DFT results

With r²SCAN, we obtain for ordered Cu4Se1.5S1.5 [R-3m, No. 166] an energy above hull of 75 meV/atom, a cohesive energy of 3.56 eV/atom, a states at Fermi level of 0.25 per eV per atom, an unenhanced Sommerfeld coefficient of 4.20 mJ/(mol K²) and a density of 5.74 g/cm³.
With PBEsol+DMFT, we obtain for CaGa2MgNi [P4/mmm, No. 123] an electronic heat capacity coefficient γ of 6.000 mJ/(mol K²).